Computed values

| crystal | space group | theory | resistivity times mean free path, ρλ (mean over directions) [10⁻¹⁶ Ω m²] | resistivity times mean free path, ρλ (in the basal plane) [10⁻¹⁶ Ω m²] | resistivity times mean free path, ρλ (along c) [10⁻¹⁶ Ω m²] | Poisson's ratio (Hill average) | longitudinal speed of sound in a polycrystal [km/s] | transverse speed of sound in a polycrystal [km/s] |
|---|---|---|---|---|---|---|---|---|
| TaNbC2 | P-3m1 | DFT-PBEsol | 10.94 | 13.21 | 8.137 | 0.265 | 7.020 | 3.971 |